cubic yttrium sesquioxide, nearest-neighbor Hf_{Y}–Vac_{Y} pair
functional: HSE
remark: shallow levels aren't counted
lowest stable charge: -2 e

LaZrIr (space group P4/nmm)
functional: r²SCAN
remark: metallic, and in good metals electrons carry most of the heat
bulk over shear modulus: 4.88
longitudinal sound speed: 3.65 km/s
transverse sound speed: 1.47 km/s
mean sound speed: 1.66 km/s
Debye temperature: 169 K
minimum lattice thermal conductivity: 0.43 W/(m K)

Mn2Fe3Pd (space group C2/m), (010) surface, 5.3 Å film
functional: HSE
density of states within about 0.2 eV of the Fermi level: 0.274 states/eV per atom
spin polarisation near the Fermi level: 1.94 %
largest spin moment on one atom: 4.136 μB

amorphous 28.2Ta2O5-50TiO2-21.8GeO2 (mol%)
functional: r2SCAN+rVV10
remark: a learned potential made the glass
density: 5.739 g/cm³
Young's modulus: 88.066 GPa
mean coordination of the cations: 5.347
mean bond length: 1.919 Å
formation energy: -2.905 eV/atom

KLiSO4 (space group P63)
functional: r²SCAN
remark: signs depend on the cell's orientation
second-harmonic coefficient (d33): 0.72 pm/V
second-harmonic coefficient (d31): -0.46 pm/V

ScCu2In (space group P6_3/mmc)
functional: r²SCAN
states at the Fermi level per eV per atom of its element (Sc 3d): 1.17
states at the Fermi level per eV per atom of its element (Cu 3d): 0.13
states at the Fermi level per eV per atom of its element (In 5s): 0.019
states at the Fermi level per eV per atom of its element (In 5p): 0.51

La2Ni3Ge (space group P-6m2), -1% biaxial strain in the (0001) plane
functional: HSE
volume: 19.8 Å³ per atom

ScZrRuPd (space group F-43m)
functional: r²SCAN
mean Bader basin volume (Sc): 10.3 Å³
mean Bader basin volume (Zr): 13.8 Å³
mean Bader basin volume (Ru): 24.0 Å³
mean Bader basin volume (Pd): 21.8 Å³

Ge3Si13 (space group P1), Sb on Ge's site, site 1a at 0.5 0.82 0.06, in the growth that favours it most
functional: r2SCAN with HSE06 band edges
remark: further charges may be stable
formation energy with Fermi level at valence band top (charge +1): 0.13 eV
formation energy with Fermi level at valence band top (charge 0): 1.21 eV

Bi3O4F (space group C2)
functional: r²SCAN
energy above hull: 31 meV/atom
cohesive energy: 3.89 eV/atom
density: 8.35 g/cm³
formation energy with spin-orbit coupling: -1.337 eV/atom

rubidium hexafluoroplatinate(IV) (space group P-3m1), valence-band holes
functional: HSE06+SOC
remark: The holes are so heavy that they may hop rather than move in bands, which the calculation assumes
Seebeck coefficient at 900 K (doping 1e+18 per cm³): 831 μV/K
Seebeck coefficient at 900 K (doping 1e+19 per cm³): 632 μV/K
Seebeck coefficient at 900 K (doping 1e+20 per cm³): 434 μV/K
Seebeck coefficient at 900 K (doping 1e+21 per cm³): 229 μV/K

YSc5N6 (space group C2/m)
functional: r²SCAN
electronic permittivity: 10.2
ionic permittivity: 53.3
refractive index: 3.19
birefringence: 0.015
reflectance below the gap: 0.273
electronic polarisability: 25.8 Å³ per formula unit